1. In2Se3 (R-3): r²SCAN+rVV10 shifted to the HSE06 gap computed onset above band gap 0.48 eV, onset of direct absorption at 10 per μm 2.16 eV, direct absorption at 589 nm 8.7 per μm, efficiency of an ideal solar cell 0.5 μm thick by direct absorption 8.2 %
2. CsNd2Ag3Te5 (Cmcm): r²SCAN+rVV10 shifted to the HSE06 gap (remark: 4f levels left out) computed onset above band gap 0.50 eV, onset of direct absorption at 10 per μm 2.40 eV, direct absorption at 589 nm 3.3 per μm, efficiency of an ideal solar cell 0.5 μm thick by direct absorption 16.6 %
3. AsPS3 (Ima2): r²SCAN+rVV10 shifted to the HSE06 gap computed onset above band gap 0.23 eV, onset of direct absorption at 10 per μm 3.33 eV, direct absorption at 589 nm 0.00 per μm, efficiency of an ideal solar cell 0.5 μm thick by direct absorption 7.3 %
4. Hf2CoIrBi2 (No. 6): r²SCAN shifted to the HSE06 gap computed onset above band gap 0.10 eV, onset of direct absorption at 10 per μm 1.90 eV, direct absorption at 589 nm 14 per μm, efficiency of an ideal solar cell 0.5 μm thick by direct absorption 25.7 %
5. C12H11Cl2N3Zn (No. 2): r²SCAN+rVV10 shifted to the HSE06 gap computed onset above band gap 0.10 eV, onset of direct absorption at 10 per μm 2.21 eV
6. Ba2BiUS6 (No. 12): r²SCAN+rVV10 shifted to the HSE06 gap computed onset above band gap 0.39 eV, onset of direct absorption at 10 per μm 2.78 eV, direct absorption at 589 nm 0.00 per μm, efficiency of an ideal solar cell 0.5 μm thick by direct absorption 9.8 %
7. BaRuSbO6 (No. 149): r²SCAN shifted to the HSE06 gap computed onset above band gap 0.13 eV, onset of direct absorption at 10 per μm 3.03 eV, direct absorption at 589 nm 0.00 per μm, efficiency of an ideal solar cell 0.5 μm thick by direct absorption 9.6 %
8. tetragonal ZrOS (P4/nmm): r²SCAN shifted to the HSE06 gap computed onset above band gap 0.78 eV, onset of direct absorption at 10 per μm 3.14 eV, direct absorption at 589 nm 0.45 per μm, efficiency of an ideal solar cell 0.5 μm thick by direct absorption 13.6 %
9. Ba7Ir(BO3)6 (No. 148): r²SCAN shifted to the HSE06 gap computed onset above band gap 0.85 eV, onset of direct absorption at 10 per μm 5.66 eV, direct absorption at 589 nm 0.025 per μm, efficiency of an ideal solar cell 0.5 μm thick by direct absorption 5.7 %
10. Cs2MgZnAs2 (No. 72): r²SCAN+rVV10 shifted to the HSE06 gap computed onset above band gap 0.74 eV, onset of direct absorption at 10 per μm 2.68 eV, direct absorption at 589 nm 2.9 per μm, efficiency of an ideal solar cell 0.5 μm thick by direct absorption 16.6 %
11. Ac2TcO6 (P21/c): r²SCAN shifted to the HSE06 gap computed onset above band gap 0.09 eV, onset of direct absorption at 10 per μm 1.58 eV, direct absorption at 589 nm 0.76 per μm, efficiency of an ideal solar cell 0.5 μm thick by direct absorption 20.4 %
12. Ag3NbBr2Cl6 (No. 12): r²SCAN+rVV10 shifted to the HSE06 gap computed onset above band gap 0.06 eV, onset of direct absorption at 10 per μm 1.77 eV, direct absorption at 589 nm 37 per μm, efficiency of an ideal solar cell 0.5 μm thick by direct absorption 29.1 %
13. KGaH2 (No. 63): r²SCAN shifted to the HSE06 gap computed onset above band gap 0.01 eV, onset of direct absorption at 10 per μm 2.03 eV, efficiency of an ideal solar cell 0.5 μm thick by direct absorption 26.7 %
14. La2FeN3 (No. 71): r²SCAN shifted to the HSE06 gap computed onset above band gap 0.35 eV, onset of direct absorption at 10 per μm 1.54 eV, direct absorption at 589 nm 29 per μm, efficiency of an ideal solar cell 0.5 μm thick by direct absorption 20.7 %
15. Tl2BiScS4 (P2/m): r²SCAN+rVV10 shifted to the HSE06 gap computed onset above band gap 0.77 eV, onset of direct absorption at 10 per μm 2.53 eV, direct absorption at 589 nm 3.4 per μm, efficiency of an ideal solar cell 0.5 μm thick by direct absorption 13.7 %
16. YTaRh2Sb2 (No. 31): r²SCAN shifted to the HSE06 gap computed onset above band gap 0.48 eV, onset of direct absorption at 10 per μm 2.04 eV, direct absorption at 589 nm 13 per μm, efficiency of an ideal solar cell 0.5 μm thick by direct absorption 18.7 %
17. alpha-AgSbS2 (No. 15): r²SCAN shifted to the HSE06 gap computed onset above band gap 0.19 eV, onset of direct absorption at 10 per μm 2.65 eV, direct absorption at 589 nm 0.00 per μm, efficiency of an ideal solar cell 0.5 μm thick by direct absorption 14.8 %
18. Ba2TiSe4 (Pnma): r²SCAN+rVV10 shifted to the HSE06 gap computed onset above band gap 0.24 eV, onset of direct absorption at 10 per μm 2.79 eV, direct absorption at 589 nm 0.00 per μm, efficiency of an ideal solar cell 0.5 μm thick by direct absorption 9.9 %
19. Ba2NCl (R3m): r²SCAN+rVV10 shifted to the HSE06 gap computed onset above band gap 0.12 eV, onset of direct absorption at 10 per μm 3.05 eV, direct absorption at 589 nm 0.00 per μm, efficiency of an ideal solar cell 0.5 μm thick by direct absorption 13.7 %
20. C16H16N4O3 (No. 2): r²SCAN+rVV10 shifted to the HSE06 gap computed onset above band gap 0.01 eV, onset of direct absorption at 10 per μm 2.73 eV, direct absorption at 589 nm 0.00 per μm, efficiency of an ideal solar cell 0.5 μm thick by direct absorption 8.3 %
21. NaV2O4 (Pmc21): r²SCAN+U shifted to the HSE06 gap computed onset above band gap 0.06 eV, onset of direct absorption at 10 per μm 1.68 eV, direct absorption at 589 nm 44 per μm, efficiency of an ideal solar cell 0.5 μm thick by direct absorption 30.2 %
22. CsTmCdTe3 (No. 63): r²SCAN+rVV10 shifted to the HSE06 gap (remark: 4f levels left out) computed onset above band gap 0.17 eV, onset of direct absorption at 10 per μm 3.06 eV, direct absorption at 589 nm 0.00 per μm, efficiency of an ideal solar cell 0.5 μm thick by direct absorption 12.7 %
23. Ca2BeN2 (No. 139): r²SCAN shifted to the HSE06 gap computed onset above band gap 0.97 eV, onset of direct absorption at 10 per μm 3.48 eV, direct absorption at 589 nm 0.00 per μm, efficiency of an ideal solar cell 0.5 μm thick by direct absorption 3.4 %
24. Cs4CmO4 (C2/m): r²SCAN+rVV10 shifted to the HSE06 gap computed onset above band gap 0.09 eV, onset of direct absorption at 10 per μm 3.01 eV, direct absorption at 589 nm 0.71 per μm, efficiency of an ideal solar cell 0.5 μm thick by direct absorption 12.2 %